Simulation summary

Calculations on Ba8Bi4OF2 (space group I4/mmm) with r2SCAN+rVV10 yield a total spin moment of 0.00 μB per formula unit.

Calculations on LiFeO2 (space group C2/m) with DFT (r2SCAN) (remark: the magnetic order is undecided) yield a total spin moment of 0.00 μB per formula unit.

With hybrid DFT (HSE06), we obtain for Mg32SnC15 (space group Im-3m) a total spin moment of 0.00 μB per formula unit.

Calculations on MnBi2Se2Te2 (space group R3m) with DFT (LDA) (remark: another spin order may be lower) yield a total spin moment of 5.00 μB per formula unit.

With DFT (PBEsol), we obtain for CoFe2Zn (space group P4mm) (remark: another spin order may be lower) a total spin moment of 5.98 μB per formula unit.

With DFT (r2SCAN), we obtain for CaAu2 (space group Imma) a total spin moment of 0.00 μB per formula unit.

With DFT (r2SCAN), we obtain for BaCaMg2Ni (space group P4/mmm) a total spin moment of 0.74 μB per formula unit.

With r2SCAN+U+rVV10, we obtain for FeGaCl6 (space group Cm) a total spin moment of 0.00 μB per formula unit.

With PBEsol+SOC, we obtain for LaCoPtAs2 (space group I-4m2) (remark: another spin order may be lower) a total spin moment of 1.30 μB per formula unit.

Calculations on NiHfTe4 (space group P21/m) with r2SCAN+rVV10 yield a total spin moment of 0.00 μB per formula unit.

Calculations on TaMo3O8 (space group R-3) with DFT (PBEsol) (remark: another spin order may be lower) yield a total spin moment of 6.63 μB per formula unit.

With DFT (r2SCAN), we obtain for CrNbSe4 (space group Cmmm) (remark: another spin order may be lower) a total spin moment of 2.83 μB per formula unit.

With r2SCAN+U, we obtain for In3CrO6 (space group P1) a total spin moment of 3.0 μB per formula unit.

Calculations on Co2Fe3 (space group C2/m) with DFT (r2SCAN) (remark: another spin order may be lower) yield a total spin moment of 11.99 μB per formula unit.

Calculations on CsWF7 (cesium heptafluorotungstate(VI)) (space group Pa-3) with DFT (r2SCAN) yield a total spin moment of 0.00 μB per formula unit.

Calculations on Ba4Sc3O10 (space group I4/mmm) with DFT (r2SCAN) (remark: the magnetic order is undecided) yield a total spin moment of 3.00 μB per formula unit.

With DFT (r2SCAN), we obtain for LiSrFeAs2 (space group P3m1) a total spin moment of 0.00 μB per formula unit.

Calculations on paramontroseite vanadium dioxide with DFT (LDA) yield a total spin moment of 1.00 μB per formula unit.

With DFT (r2SCAN), we obtain for FeRuIrGa (space group F-43m) a total spin moment of 4.2 μB per formula unit.

With DFT (r2SCAN), we obtain for Cu2Cd3P10 (space group R3m) a total spin moment of 0.00 μB per formula unit.

With LDA (VWN), we obtain for ScTiMn4 (space group F-43m) (remark: another spin order may be lower) a total spin moment of 1.48 μB per formula unit.

With DFT (r2SCAN), we obtain for MgRh3 (space group Imm2) a total spin moment of 0.00 μB per formula unit.

With DFT (r2SCAN), we obtain for SrNi2Ga2 (space group I4/mmm) a total spin moment of 0.00 μB per formula unit.

Calculations on Na3Bi3O8 (space group Pm) with DFT (r2SCAN) yield a total spin moment of 0.00 μB per formula unit.